DFT results

Cu3TaTe2Se2 (No. 35), (010) slab
functional: DD-RSH-CAM, with the vacuum from r2SCAN+rVV10
surface IP (DD-RSH-CAM): 5.00 eV
surface DD-RSH-CAM electron affinity: 2.94 eV